Calculated properties

* DyNiO4Pt (C2): r2SCAN+U unit-cell volume (56 atoms) 630.0 Å³
* americium(III) chloride (P6_3/m): LDA+U volume of the conventional unit cell (Z = 2) 185.8 Å³, volume per atom 23.22 Å³
* MnP-type platinum silicide: r2SCAN volume of the unit cell (8 atoms) 120.6 Å³
* AlLaO6Ru2 (Pmn2_1): PBEsol unit-cell volume 215.5 Å³, number of atoms in the cell 20
* In3N7Sc4 (I4/mmm): WC volume of the unit cell (28 atoms) 330.6 Å³
* CdI2-type titanium ditelluride: r2SCAN+D3 unit-cell volume 81.12 Å³, number of atoms in the cell 3, volume per atom 27.04 Å³
* PbZnS2 (P-4m2): PBEsol cell volume V (4 atoms) 103.4 Å³
* MnScSe3 (Pnma): r2SCAN unit cell volume 421.5 Å³, number of atoms in the cell 20